DFT results

Holes in CaSi$_2$O$_5$ (space group #2) was studied in r2SCAN+SOC, where its thermopower at 900 K for a doping level of 1e+18 cm⁻³ equals 774 μV K⁻¹, its thermopower at 900 K for a doping level of 1e+19 cm⁻³ equals 576 μV K⁻¹, its thermopower at 900 K for a doping level of 1e+20 cm⁻³ equals 378 μV K⁻¹ and its thermopower at 900 K for a doping level of 1e+21 cm⁻³ equals 181 μV K⁻¹.